{"compound": "Co2AlGe2", "space_group": "P-3m1", "method": "r²SCAN", "total magnetic moment [μB per formula unit]": 0.00}
{"compound": "Co3YB2", "space_group": "No. 191", "method": "RPBE", "total magnetization per formula unit [μ_B]": 0.00}
{"compound": "FeCoBaNaO4", "space_group": "No. 7", "method": "r²SCAN", "total spin moment per formula unit [μB]": 0.00}
{"compound": "SrSiP2", "space_group": "No. 122", "method": "r²SCAN", "net moment [μB/formula unit]": 0.00}
{"compound": "Ni3C2", "space_group": "No. 164", "method": "r²SCAN", "total spin moment [μB per formula unit]": 0.00}
{"compound": "Ba2Ge", "space_group": "No. 62", "method": "HSE", "magnetic moment [μB/formula unit]": 0.00}
{"compound": "WSr2O4S", "space_group": "No. 15", "method": "r²SCAN", "magnetic moment per formula unit [μB]": 0.00}
{"compound": "Al2HfP2Se2", "space_group": "No. 164", "method": "r²SCAN", "net moment [μB/formula unit]": 0.00}
{"compound": "In8Mg7CuF40", "space_group": "No. 2", "method": "r²SCAN", "remark": "the magnetic order is undecided", "total magnetic moment per formula unit [μB]": 1.00}
{"compound": "AlAg2BS4", "space_group": "No. 82", "method": "GGA-PBEsol", "net moment per formula unit [μB]": 0.00}
{"compound": "YbLi2O2", "space_group": "No. 164", "method": "r²SCAN", "net moment [μB/formula unit]": 0.00}
{"compound": "PdCd7Cu16O32", "space_group": "No. 82", "method": "r²SCANh", "total magnetic moment [μB per formula unit]": 0.00}
{"compound": "BaTe2", "space_group": "No. 140", "method": "HSE", "net magnetic moment [μB per formula unit]": 0.00}
{"compound": "BaPd", "space_group": "Cmcm", "method": "r²SCAN", "net moment per formula unit [μB]": 0.00}
{"compound": "Ag8Ru8O27", "space_group": "R3m", "method": "r²SCAN", "net moment per formula unit [μB]": 11.98}
{"compound": "Ni3CoFe", "space_group": "No. 107", "method": "r²SCAN+rVV10", "remark": "another spin order may be lower", "total spin moment [μB/formula unit]": 6.77}
{"compound": "Fe4Sr2Ba2O11", "space_group": "No. 65", "method": "r²SCAN+U", "magnetic moment per formula unit [μB]": 0.00}
{"compound": "BaMg2Ag3", "space_group": "Cmcm", "method": "r²SCAN", "magnetic moment [μB per formula unit]": 0.00}
{"compound": "CrAl3O6", "space_group": "No. 146", "method": "r²SCAN+U", "magnetic moment per formula unit [μB]": 0.00}
{"compound": "BeK2Se2", "space_group": "No. 72", "method": "r²SCAN", "magnetic moment per formula unit [μB]": 0.00}
{"compound": "Pd2Co3", "space_group": "No. 123", "method": "GGA-PBEsol", "remark": "another spin order may be lower", "total magnetic moment [μB per formula unit]": 6.10}
{"compound": "LaYbInH2", "space_group": "I4mm", "method": "r²SCAN", "magnetic moment [μB per formula unit]": 0.00}
{"compound": "C14 Mn2Nb", "method": "RPBE", "remark": "in its own antiferromagnetic order", "total spin moment per formula unit [μB]": 0.00}
{"compound": "LaIr4In6", "space_group": "I-42m", "method": "r²SCAN", "total magnetic moment [μB per formula unit]": 0.00}
{"compound": "Ga3Fe4Ge", "space_group": "No. 123", "method": "optB86b-vdW", "remark": "another spin order may be lower", "magnetic moment per formula unit [μB]": 1.52}
{"compound": "Bi2Mg4O9", "space_group": "P-3c1", "method": "r²SCAN", "total spin moment [μB/formula unit]": 0.00}
{"compound": "CuSnF6", "space_group": "P-1", "method": "r²SCAN+U", "total magnetic moment [μB per formula unit]": 0.00}
{"compound": "Cs2Ir2Pt2GeSiAs2", "space_group": "C2", "method": "GGA-PBEsol", "net moment [μB/formula unit]": 0.00}
{"compound": "Nb4O3N", "space_group": "No. 221", "method": "r²SCAN", "total magnetic moment [μB per formula unit]": 0.1}
{"compound": "Fe2LaGeP", "space_group": "No. 107", "method": "r²SCAN", "total spin moment [μB per formula unit]": 0.00}
{"compound": "Ga2EuBr8", "space_group": "No. 12", "method": "r²SCAN+rVV10", "total magnetic moment [μB per formula unit]": 7.00}
{"compound": "Zr2BiO2", "space_group": "No. 139", "method": "r²SCAN", "total magnetization per formula unit [μ_B]": 0.00}